Computed values

Q: What does DFT (r2SCAN) give for Ta2As (space group #58)?
A: The electrons per atom (filled shells, Ta 5d) is 4.1, the band centre from the Fermi level (filled shells, Ta 5d) is -2.97 eV, the electrons per atom (filled shells, As 4s) is 1.4, the band centre from the Fermi level (filled shells, As 4s) is -13.11 eV, the electrons per atom (filled shells, As 4p) is 3.6 and the band centre from the Fermi level (filled shells, As 4p) is -5.34 eV.